Simulation summary

Compound; Space group; Case; Functional; Remark; Highest power factor over relaxation time (300 K) [×10¹⁰ W/(m K² s)]; Highest power factor over relaxation time (600 K) [×10¹⁰ W/(m K² s)]; Highest power factor over relaxation time (900 K) [×10¹⁰ W/(m K² s)]
K₃ReO₂(CN)₄; P-1, no. 2; p-type conduction; HSE06 with spin–orbit coupling; The holes are so heavy that they may hop rather than move in bands, which the calculation assumes; 3.3; 2.0; 1.4